{"formula": "CsF₅", "sg": "P6₃/mmc, #194", "xc": "r2SCAN shifted to the HSE06 gap", "static refractive index n(0)": 1.60, "high-frequency relative permittivity": 2.56, "n at 589 nm": 1.65, "long-wavelength Δn": 0.712, "optical anisotropy Δn (589 nm)": 0.811, "direct absorption onset at α = 1 μm⁻¹ [eV]": 4.28}
{"formula": "Rb2MnSe2S", "sg": "P-1", "xc": "r2SCAN+rVV10 shifted to the HSE06 gap", "static refractive index n(0)": 2.55, "high-frequency relative permittivity": 6.49, "n at 589 nm": 2.25, "long-wavelength Δn": 0.654, "optical anisotropy Δn (589 nm)": 0.811, "direct absorption onset at α = 1 μm⁻¹ [eV]": 1.04}
{"formula": "Pb₂NaKCl₆", "sg": "R3, #146", "xc": "r2SCAN+rVV10 shifted to the HSE06 gap", "static refractive index n(0)": 1.86, "high-frequency relative permittivity": 3.48, "n at 589 nm": 1.92, "long-wavelength Δn": 0.016, "optical anisotropy Δn (589 nm)": 0.017, "ν_d": 20}
{"formula": "AgRb₄Br₅", "sg": "I4, #79", "xc": "r2SCAN+rVV10 shifted to the HSE06 gap", "static refractive index n(0)": 1.68, "high-frequency relative permittivity": 2.83, "n at 589 nm": 1.71, "long-wavelength Δn": 0.013, "optical anisotropy Δn (589 nm)": 0.013, "ν_d": 33}
{"formula": "Cu6As4S9", "sg": "P1", "xc": "r2SCAN shifted to the HSE06 gap", "static refractive index n(0)": 3.32, "high-frequency relative permittivity": 11.0, "n at 589 nm": 3.96, "long-wavelength Δn": 0.090, "optical anisotropy Δn (589 nm)": 0.254, "direct absorption onset at α = 1 μm⁻¹ [eV]": 1.40}
{"formula": "InMnYBr₆", "sg": "P3̄1c, #163", "xc": "r2SCAN+U+rVV10 shifted to the HSE06 gap", "static refractive index n(0)": 1.97, "high-frequency relative permittivity": 3.88, "n at 589 nm": 2.05, "long-wavelength Δn": 0.001, "optical anisotropy Δn (589 nm)": 0.004, "ν_d": 17}
{"formula": "NpNaRb₂O₄", "sg": "P2/m, #10", "xc": "r2SCAN shifted to the HSE06 gap", "static refractive index n(0)": 1.82, "high-frequency relative permittivity": 3.32, "n at 589 nm": 1.87, "long-wavelength Δn": 0.177, "optical anisotropy Δn (589 nm)": 0.238, "ν_d": 21}
{"formula": "CuS₃O₉", "sg": "Cc, #9", "xc": "r2SCAN shifted to the HSE06 gap", "static refractive index n(0)": 1.66, "high-frequency relative permittivity": 2.76, "n at 589 nm": 1.69, "long-wavelength Δn": 0.114, "optical anisotropy Δn (589 nm)": 0.123, "ν_d": 30}